| Crystal | Space group | Theory | Result |
|---|---|---|---|
| In2Ti2O7 | C2/m | r²SCAN | unit cell volume (22 atoms) 302.8 Å³ |
| In2PAs | P-4m2 | PET-OMat-S (machine-learned potential) | volume of the unit cell 112.1 Å³; number of formula units Z 1; volume per atom 28.02 Å³ |
| chalcopyrite lithium aluminum telluride | - | optB86b-vdW | unit cell volume 478.9 Å³; number of formula units Z 4 |
| InRuAs | P-62m | MACE-MPA-0 (machine-learned potential) | volume of the conventional unit cell (Z = 3) 158.5 Å³ |
| MnFe4Ni5 | P4/m | PET-OMat-S (machine-learned potential) | volume of the unit cell (Z = 1) 113.2 Å³ |
| Mg2SiB48C2 | C222 | r²SCAN | cell volume V 792.9 Å³; number of formula units Z 2; volume per atom 7.480 Å³ |
| SnGeSe4 | P-42c | r²SCAN+D3(BJ) | volume of the unit cell 342.4 Å³; number of atoms in the cell 12; volume per atom 28.53 Å³ |
| SrMgF4 (strontium magnesium fluoride) | P2_1 | r²SCANh | unit-cell volume 943.9 Å³; number of formula units Z 12 |